Q: What does r²SCAN give for BaLaW2ON5 (Cm)?
A: The total spin moment per formula unit is 0.00 μB.

Q: What does optB88-vdW give for Pt3Ni2La (Cmmm, No. 65) (remark: another spin order may be lower)?
A: The total spin moment per formula unit is 0.59 μB.

Q: What does r2SCAN+U give for Mn3Sb2O6 (P1, No. 1)?
A: The total spin moment per formula unit is 5.00 μB.

Task: estimate the r²SCAN result for FeBi4S7 (C2/m, No. 12).
Answer: total spin moment per formula unit 0.00 μB

Task: estimate the PBE result for CoPdFe (I4mm) (remark: another spin order may be lower).
Answer: total spin moment per formula unit 4.93 μB

Q: What does r2SCAN+rVV10 give for RuPr2NaO6 (P21/c, No. 14) (remark: 4f moments left out)?
A: The total spin moment per formula unit is 0.00 μB.

Task: estimate the r2SCAN+U result for ZnNi2GeO5 (P21/m).
Answer: total spin moment per formula unit 0.00 μB

Q: What does r2SCAN+U+rVV10 give for TiAuF6 (C2/m, No. 12)?
A: The total spin moment per formula unit is 0.00 μB.

Task: estimate the TASK result for MnBeTe2 (I-42d, No. 122) (remark: not the ground state).
Answer: total spin moment per formula unit 5.0 μB

Q: What does PBEsol give for Zn4Pt2Ca (P42/mnm, No. 136)?
A: The total spin moment per formula unit is 0.00 μB.

Q: What does PBEsol give for Y6Co4NiPd (I4/mmm) (remark: another spin order may be lower)?
A: The total spin moment per formula unit is 1.95 μB.

Q: What does r²SCAN give for Mg3BN3 (P63/mmc)?
A: The total spin moment per formula unit is 0.00 μB.

Task: estimate the r²SCAN result for ReFe2O6 (P42/mnm, No. 136).
Answer: total spin moment per formula unit 0.00 μB

Q: What does r²SCAN give for CrBa3F10 (Cmcm, No. 63) (remark: another spin order may be lower)?
A: The total spin moment per formula unit is 2.00 μB.

Task: estimate the r²SCAN result for AlSrLiN2 (P21/c, No. 14).
Answer: total spin moment per formula unit 0.00 μB

Task: estimate the PBE result for NbMn3Li2O8 (C2/m, No. 12).
Answer: total spin moment per formula unit 3.95 μB

Task: estimate the r2SCAN+rVV10 result for Pb3Pt4Rb2 (Fmmm, No. 69).
Answer: total spin moment per formula unit 0.00 μB

Task: estimate the r²SCAN result for Co4Lu3B14 (Cmmm, No. 65).
Answer: total spin moment per formula unit 0.00 μB

Q: What does r²SCAN give for NiO (R3m) (remark: other calculations of this phase find no net moment)?
A: The total spin moment per formula unit is 2.0 μB.

Q: What does r²SCAN give for TiAlNdCaO6 (Pc, No. 7) (remark: 4f moments left out)?
A: The total spin moment per formula unit is 0.00 μB.

Task: estimate the BLYP result for MnPtPdTe6 (P312, No. 149) (remark: another spin order may be lower).
Answer: total spin moment per formula unit 2.69 μB

Task: estimate the MGGAC result for CrCs4Te4 (I-42m, No. 121) (remark: another spin order may be lower).
Answer: total spin moment per formula unit 2.00 μB

Task: estimate the r²SCAN result for BiSnPt2HfLu (P-4m2, No. 115).
Answer: total spin moment per formula unit 0.00 μB

Task: estimate the r2SCAN+D3 result for ScCuS2 (P3m1, No. 156).
Answer: total spin moment per formula unit 0.00 μB